We ran r²SCAN with HSE06 band edges on H_i in As3Ga5S3 (No. 25) (defect formation energy minimized over growth conditions) and found that its defect formation energy at the valence band maximum (q = +1) is 0.00 eV and its defect formation energy at the valence band maximum (q = -1) is 2.94 eV. When V_S in GaS6Y3 (No. 36) (Wyckoff 8b, (x, y, z) = (0.16, 0.03, 0.29)) is calculated with r²SCAN with HSE06 band edges (remark: further charges may be stable), the E(2+/1+) - E_VBM is 2.45 eV, the E_CBM - E(2+/1+) is 0.65 eV, the E(1+/0) - E_VBM is 2.81 eV and the E_CBM - E(1+/0) is 0.29 eV. We ran r²SCAN+rVV10 on Ge2SSe2Sn (No. 36) and found that its 4p orbital population per Se atom (occupied states) is 4.4, its Se 4p-band center vs. VBM (occupied states) is -2.83 eV, its 3p orbital population per S atom (occupied states) is 4.5 and its S 3p-band center vs. VBM (occupied states) is -3.21 eV. When Al4As2PSb (No. 160) (at p = 3 GPa) is calculated with HSE, the calculated Eg (direct) is 1.488 eV. When AlMnS4Sc (No. 74) is calculated with r²SCAN shifted to the HSE06 gap, the RI at 589 nm (along a) is 2.62, the refractive index nb at 589 nm is 2.69 and the c-axis refractive index at 589 nm is 2.69. We ran r²SCAN on AuLa4LiO8 (No. 65) and found that its ν of the strongest IR band is 278 cm⁻¹, its integrated IR intensity (strongest peak) is 2829 km/mol, its IR intensity summed over all modes is 11138 km/mol and its highest LO frequency of the IR-active modes is 624 cm⁻¹. We ran r²SCAN on Pt5Rh (No. 123) (under biaxial strain of +3% in the (001) plane) (remark: doubtful) and found that its strain energy per atom is 19.52 meV/atom. We ran r²SCAN on the Hf3Sn2 (221) surface (No. 127) and found that its electron work function is 4.19 eV.